A self-localized hole in BiYSe$_{3}$ (P2$_{1}$/m) was studied in r2SCAN+rVV10 (remark: no self-trapped carrier was found), where its self-trapping energy E$_{ST}$ equals 0.00 eV.
Within DFT (r2SCAN), Ga$_{4}$ZnAs$_{4}$S (R3m) is found to have a conduction-band effective mass of 0.08 m₀.
Si on Mg's site in MgHgSi2P4 (I-4) was studied in r2SCAN with HSE06 band edges, where its double donor level (2+/1+) above E$_{v}$ equals 1.33 eV, its double donor level (2+/1+) below E$_{c}$ equals 0.86 eV, its donor level (1+/0) above E$_{v}$ equals 1.67 eV and its donor level (1+/0) below E$_{c}$ equals 0.53 eV.
TiUK$_{2}$Te$_{4}$ (P2/m) was studied in r2SCAN+rVV10, where its U atomic magnetic moment μ(U) equals 2.49 μ_B and its Ti atomic magnetic moment μ(Ti) equals 1.32 μ_B.